Task: estimate the r2SCAN with HSE06 band edges result for the O vacancy in K3 Na1 O6 Th2 (No. 15) (at (0.15, 0.27, 0.65), Wyckoff 8f, defect E_form minimized over allowed chemical potentials) (remark: further charges may be stable).
Answer: defect formation energy at the valence band maximum (q = +2) -4.02 eV, defect formation energy at the valence band maximum (q = +1) -1.61 eV and defect formation energy at the valence band maximum (q = 0) 2.46 eV

Q: What does r2SCAN+rVV10 with HSE06 band edges give for a substitutional C impurity at the As site in As4 Ga4 Hg1 Se1 (No. 160) (3a site (0, 0, 0.85), most favorable growth conditions for the defect)?
A: The defect formation energy at the valence band maximum (q = 0) is 3.00 eV and the defect formation energy at the valence band maximum (q = -1) is 3.02 eV.

Task: estimate the r2SCAN with HSE06 band edges result for antisite Ca on the Zn sublattice in As4 Ca3 Cu2 Zn2 (No. 164) (in the growth regime where the defect forms most readily).
Answer: defect formation energy at the valence band maximum (q = 0) 1.07 eV

Q: What does r2SCAN with HSE06 band edges give for antisite Zn on the S sublattice in wurtzite ZnS (No. 186) (in the growth regime where the defect forms most readily)?
A: The defect formation energy at the valence band maximum (q = +2) is -0.44 eV, the defect formation energy at the valence band maximum (q = +1) is 1.35 eV, the defect formation energy at the valence band maximum (q = 0) is 3.31 eV, the defect formation energy at the valence band maximum (q = -1) is 6.03 eV, the defect formation energy at the valence band maximum (q = -2) is 9.54 eV and the defect formation energy at the valence band maximum (q = -3) is 13.22 eV.

Q: What does r2SCAN with HSE06 band edges give for antisite Zn on the Sn sublattice in Cu2 Se4 Sn1 Zn1 (No. 121) (in the growth regime where the defect forms most readily) (remark: further charges may be stable)?
A: The defect formation energy at the valence band maximum (q = -2) is 2.08 eV.

Task: estimate the r2SCAN+rVV10 with HSE06 band edges result for the S vacancy in rock-salt BaS (No. 225) (in the growth regime where the defect forms most readily) (remark: further charges may be stable).
Answer: defect formation energy at the valence band maximum (q = +2) -4.34 eV, defect formation energy at the valence band maximum (q = +1) -2.61 eV and defect formation energy at the valence band maximum (q = 0) 0.48 eV

Q: What does r2SCAN+rVV10 with HSE06 band edges give for antisite Sb on the Al sublattice in ordered Ga0.8Al0.2Sb (No. 160) (in the growth regime where the defect forms most readily) (remark: further charges may be stable)?
A: The defect formation energy at the valence band maximum (q = +2) is 0.76 eV, the defect formation energy at the valence band maximum (q = +1) is 0.96 eV and the defect formation energy at the valence band maximum (q = 0) is 1.76 eV.

Q: What does r2SCAN with HSE06 band edges give for the Si vacancy in Ge1 P4 Si1 Zn2 (No. 82) (in the growth regime where the defect forms most readily)?
A: The defect formation energy at the valence band maximum (q = +2) is 1.15 eV, the defect formation energy at the valence band maximum (q = +1) is 1.46 eV, the defect formation energy at the valence band maximum (q = 0) is 1.94 eV, the defect formation energy at the valence band maximum (q = -1) is 4.13 eV, the defect formation energy at the valence band maximum (q = -3) is 7.47 eV and the defect formation energy at the valence band maximum (q = -4) is 9.50 eV.